Task: estimate the SevenNet-l3i5 (machine-learned potential) result for gold nickel sulfide (AuNiS2) (No. 166).
Answer: volume of the conventional unit cell (hexagonal axes, 12 atoms) 211.1 Å³

Q: What does DFT (r2SCAN) give for LiBa3CeMgCd4As7 (R3m)?
A: The volume of the conventional unit cell (hexagonal axes, 51 atoms) is 1381 Å³ and the volume per atom is 27.07 Å³.

Q: What does DFT (PBE) give for lanthanum aluminum oxide (LaAlO3) (No. 140)?
A: The volume of the conventional unit cell is 223.7 Å³ and the number of formula units Z is 4.

Task: estimate the DFT (PBE) result for CuAgInGaO4 (No. 156).
Answer: volume of the conventional unit cell 106.8 Å³, number of formula units Z 1 and volume per atom 13.35 Å³

Q: What does DFT (LDA) give for Al4N3P (No. 156)?
A: The volume of the conventional unit cell (Z = 1) is 97.17 Å³.

Q: What does optB88-vdW give for strontium ruthenium oxide (SrRu2O6) (No. 162)?
A: The volume of the conventional unit cell is 125.0 Å³, the number of atoms in the cell is 9 and the volume per atom is 13.89 Å³.

Task: estimate the DFT (PBE) result for Sc4GeO8 (No. 12).
Answer: volume of the conventional unit cell (Z = 2) 320.5 Å³

Task: estimate the DFT (PBE) result for Y2ScInN4 (I-4m2).
Answer: volume of the conventional unit cell (16 atoms) 219.3 Å³ and volume per atom 13.70 Å³

Task: estimate the vdW-DF-C09 result for SrIr2Si2 (I4/mmm).
Answer: volume of the conventional unit cell (10 atoms) 175.2 Å³

Q: What does r²SCANh give for strontium chromium oxide (Sr3Cr2O8) (No. 166)?
A: The volume of the conventional unit cell (hexagonal axes) is 536.6 Å³ and the number of atoms in the cell is 39.

Q: What does rev-vdW-DF2 give for HfPdBi intermetallic (No. 107)?
A: The volume of the conventional unit cell is 134.1 Å³ and the number of atoms in the cell is 6.

Task: estimate the DFT (r2SCAN) result for ZnSiAsP (I212121).
Answer: volume of the conventional unit cell (16 atoms) 322.4 Å³ and volume per atom 20.15 Å³